[r2SCAN meta-GGA] Mg3La2Pd2 (C2/m): unit-cell volume = 334.6 Å³, number of formula units Z = 2
[DFT (PBEsol)] Zn2SrP2 (P-3m1): unit-cell volume = 99.62 Å³, number of atoms in the cell = 5
[DFT-LDA] Ga2S2Se (P-3m1): unit-cell volume = 107.3 Å³, number of atoms in the cell = 5, volume per atom = 21.46 Å³
[r2SCAN meta-GGA] RhIr2 (I41/amd): unit-cell volume = 336.7 Å³, number of atoms in the cell = 24